Computed values

According to DFT-r2SCAN, Ba2TiSnS6 (P4mm) has a unit cell volume of 258.1 Å³ and a number of atoms in the cell of 10.
According to vdW-DF-cx, Ba3Cu4P2 (P-3m1) has a unit-cell volume (9 atoms) of 207.1 Å³ and a volume per atom of 23.01 Å³.
According to PBE+D3(BJ), SbVP2Br2 (P-6m2) has a cell volume V (Z = 1) of 138.2 Å³.
At the DFT-r2SCAN level, CuAgMnSiS4 (I-4) shows a conventional cell volume (16 atoms) of 316.7 Å³ and a volume per atom of 19.79 Å³.
At the PBE+D3(BJ) level, HfNbSn2Te8 (Cm) shows a volume of the conventional unit cell of 706.7 Å³ and a number of atoms in the cell of 24.
At the DFT-r2SCAN level, 2H-SiC (P6_3mc) shows a cell volume V of 41.32 Å³ and a number of formula units Z of 2.
According to optB88-vdW, Au2Ag (Immm) has a cell volume (6 atoms) of 109.5 Å³ and a volume per atom of 18.25 Å³.
According to r²SCAN+rVV10, CsCuO2 (Cmcm) has a unit cell volume (16 atoms) of 341.6 Å³.
According to MACE-MPA-0 (machine-learned potential), MoFe4 (I4/m) has a unit cell volume (Z = 2) of 124.8 Å³.
According to r²SCAN+rVV10, Pb4MnS5 (I4) has a volume of the unit cell of 492.0 Å³, a number of formula units Z of 2 and a volume per atom of 24.60 Å³.
At the r²SCAN+D4 level, ThTe2Br2 (C2/m) shows a unit-cell volume of 719.2 Å³, a number of atoms in the cell of 20 and a volume per atom of 35.96 Å³.
According to r²SCAN+D3(BJ), Ar (R-3m) (remark: doubtful: two programs disagree under rVV10) has a volume of the unit cell (hexagonal axes, 9 atoms) of 334.2 Å³.
At the BEEF-vdW level, InBrI2 (Cm) shows a volume of the unit cell of 390.7 Å³ and a number of atoms in the cell of 8.
At the DFT-r2SCAN level, La2PtH4O2 (Cmce) shows a unit cell volume (36 atoms) of 448.9 Å³.
According to DFT-PBEsol, Ca2Ti2SnSiO10 (C2) has a cell volume V (32 atoms) of 393.8 Å³.
According to r²SCAN+U+rVV10, NiCoSnO5 (P-1) has a conventional cell volume of 158.7 Å³ and a number of formula units Z of 2.
According to DFT-r2SCAN, YZnSbO (R-3m) has a unit cell volume (hexagonal axes) of 477.1 Å³ and a number of atoms in the cell of 24.
At the optB86b-vdW level, Nb3As2Te2 (R3m) shows a unit-cell volume (hexagonal axes) of 446.7 Å³ and a number of atoms in the cell of 21.
According to r²SCAN+D3(BJ), HfZrMoS6 (P312) has a cell volume of 184.3 Å³, a number of formula units Z of 1 and a volume per atom of 20.47 Å³.
According to DFT-r2SCAN, MoP2 (Cmc2_1) has a cell volume (12 atoms) of 177.1 Å³.
At the DFT-PBE level, Sr2CoO3Br (P4/nmm) shows a unit cell volume (Z = 2) of 253.1 Å³.
According to r²SCAN+U, CoV3O9 (C2/c) has a cell volume (52 atoms) of 780.0 Å³.
According to PET-OMat-S (machine-learned potential), Ag4NBr (P-43m) has a conventional cell volume of 148.7 Å³ and a number of atoms in the cell of 6.
According to DFT-PBEsol, In2B4As3Sb3 (P3m1) has a unit cell volume of 241.8 Å³ and a number of formula units Z of 1.